LaYIn$_2$ (Pmmm) by DFT-r2SCAN => magnetic moment 0.00 μB per atom
C$_8$H$_8$Br$_2$CoN$_2$S$_2$ (C2/c) by r2SCAN+rVV10 => magnetic moment 0.00 μB per atom
Rb$_6$MnS$_4$ (P6$_3$mc) by r2SCAN+rVV10 => magnetic moment 0.00 μB per atom
Tl4IrO4 (C2/m) by DFT-r2SCAN => magnetic moment 0.33 μB per atom
ZnAlBS$_4$ (I$\bar{4}$) by r2SCAN+rVV10 => magnetic moment 0.00 μB per atom
MgCoIrSn (F$\bar{4}$3m), lattice fixed to that of MgRuIrSn by DFT-PBEsol => magnetic moment 0.10 μB per atom
NaBaWMoO$_6$ (F$\bar{4}$3m) by r2SCAN+U => magnetic moment 0.00 μB per atom
ordered Ta$_{0.5}$Nb$_{0.5}$Se$_2$ (P$\bar{6}$m2) by r2SCAN+rVV10 => magnetic moment 0.28 μB per atom
Ba₂RuSnO₆ (P4/mmm) by DFT-r2SCAN (remark: doubtful) => magnetic moment 0.20 μB per atom
CrHfTiO$_6$ (P4$_2$nm) by r2SCAN+U => magnetic moment 0.22 μB per atom
BaSrO2 (R-3m) by r2SCAN+rVV10 => magnetic moment 0.00 μB per atom
Rb2ZnNiF6 (Fm-3m) by r2SCAN+U => magnetic moment 0.00 μB per atom
Ga3AlN4 (Pmn21) by DFT-HSE06 => magnetic moment 0.00 μB per atom
BaRhSO$_6$ (P312) by DFT-HSE06 => magnetic moment 0.11 μB per atom
Sc$_3$CuZn$_3$ (Imm2) by DFT-r2SCAN => magnetic moment 0.11 μB per atom
PbS (Cmcm) by r2SCAN+rVV10 => magnetic moment 0.00 μB per atom
Ba$_2$PtGa (R3m) by r2SCAN+rVV10 => magnetic moment 0.19 μB per atom
Sn$_5$S$_4$Cl$_2$ (Pma2) by r2SCAN+rVV10 => magnetic moment 0.00 μB per atom
Ba$_4$Ir$_2$O$_9$ (P$\bar{3}$m1) by DFT-r2SCAN (remark: the magnetic order is undecided) => magnetic moment 0.27 μB per atom
RbOs$_2$O$_6$ (Fd$\bar{3}$m) by vdW-DF3-opt2 => magnetic moment 0.00 μB per atom
CrO$_2$ (C2/m) by r2SCAN+U => magnetic moment 0.67 μB per atom; vs expt.: CrO2 (P42/mnm): saturation moment per atom = 0.69 μB (low-temperature saturation value)
C$_8$H$_5$NiS$_5$ (P2$_1$) by r2SCAN+rVV10 => magnetic moment 0.00 μB per atom
BiNbO4 (Cmc21) by SCAN => magnetic moment 0.00 μB per atom
CrNi6Bi (P4/mmm) by DFT-PBEsol => magnetic moment 0.29 μB per atom